DFT results

According to Boltzmann equation in PET-MAD, on a structure that the potential relaxed and DFT didn't, with Pb's mass set to 40, PbBeGeO4 (space group Pnma) (temperature: 300, mass of: Pb, mass: 40.0) has a share of the lattice thermal conductivity that is tunnelling between modes at 300 K by the Boltzmann equation in a learned potential, with one element's mass changed of 8 %, a share of the heat-carrying phonons' scattering that is by four-phonon collisions at 300 K by the Boltzmann equation in a learned potential, with one element's mass changed of 6 % and a free path beyond which half of the heat is carried at 300 K by the Boltzmann equation in a learned potential, with one element's mass changed of 25.0 nm.